Calculated properties

Task: estimate the HSE06 result for niobium substituting for indium in amorphous indium-gallium-zinc-oxygen (14.3 at.% In, 14.3 at.% Ga, 14.3 at.% Zn and 57.1 at.% O) (mean over sites) (remark: this method missed its lab check; a learned potential made the glass; only 1 of 6 sites gave a value).
Answer: vertical (Franck–Condon) +1 → +2 transition level above the VBM 1.87 eV and vertical trap depth below the conduction band edge for q = +1 → +2 0.90 eV

Task: estimate the HSE06 result for Sn on Hf's site in amorphous HfO2 (mean over sites) (remark: this method missed its lab check; a learned potential made the glass; only 2 of 6 sites gave a value).
Answer: vertical (Franck–Condon) 0 → -1 transition level above the VBM 5.50 eV and vertical trap depth below the conduction band edge for q = 0 → -1 0.08 eV

Task: estimate the HSE06 result for a copper interstitial defect (Cu(i)) in a-Mg14.29Al28.57O57.14 (mean over sites) (remark: this method missed its lab check; a learned potential made the glass).
Answer: vertical (Franck–Condon) +3 → +2 transition level above the VBM 1.32 eV, vertical trap depth below the conduction band edge for q = +3 → +2 3.84 eV, vertical (Franck–Condon) +2 → +1 transition level above the VBM 3.49 eV, vertical trap depth below the conduction band edge for q = +2 → +1 1.68 eV, vertical (Franck–Condon) +1 → +2 transition level above the VBM -0.04 eV and vertical trap depth below the conduction band edge for q = +1 → +2 5.25 eV

Task: estimate the HSE06 result for a silver-on-niobium substitution (AgNb) in a-Nb28.57O71.43 (mean over sites) (remark: this method missed its lab check; a learned potential made the glass).
Answer: vertical (Franck–Condon) -3 → -2 transition level above the VBM 0.69 eV, vertical trap depth below the conduction band edge for q = -3 → -2 3.62 eV, vertical (Franck–Condon) -3 → -4 transition level above the VBM 3.51 eV, vertical trap depth below the conduction band edge for q = -3 → -4 0.81 eV, vertical (Franck–Condon) -4 → -3 transition level above the VBM 1.04 eV and vertical trap depth below the conduction band edge for q = -4 → -3 3.27 eV